Within r2SCAN+rVV10, KZnUTe3 (space group #11) is found to have an electric field gradient (EFG) V_zz at potassium nuclei of 0.92 ×10²¹ V/m², an EFG asymmetry parameter η at the K site of 0.28, a K quadrupolar coupling magnitude of 1.33 MHz, a highest K NQR frequency of 0.676 MHz, an electric field gradient (EFG) V_zz at zinc nuclei of -1.76 ×10²¹ V/m² and an EFG asymmetry parameter η at the Zn site of 0.08. Within r²SCAN, ZrMnNi4 (space group #216) is found to have an electric field gradient (EFG) V_zz at zirconium nuclei of 0.00 ×10²¹ V/m², an electric field gradient (EFG) V_zz at manganese nuclei of 0.00 ×10²¹ V/m², an electric field gradient (EFG) V_zz at nickel nuclei of -3.32 ×10²¹ V/m², an EFG asymmetry parameter η at the Ni site of 0.00, a Ni quadrupolar coupling magnitude of 13.0 MHz and a highest Ni NQR frequency of 6.50 MHz.